At the r2SCAN level, LiSrLaO₃ (Pnma, #62) shows a computed energy gap of 3.9 eV.

At the GW (G0W0@r²SCAN) level, SrAg₂SiSSe₃ (P1, #1) shows a computed energy gap of 1.3 eV.